Calculated properties

r²SCAN+rVV10 predicts that BaSrBiSbO6 [R3, rhombohedral] has a net magnetic moment of 0.00 μB per atom.
r²SCAN+U predicts that BaYNiO4 [P21/c, monoclinic] (remark: the magnetic order is undecided) has a net magnetic moment of 0.14 μB per atom.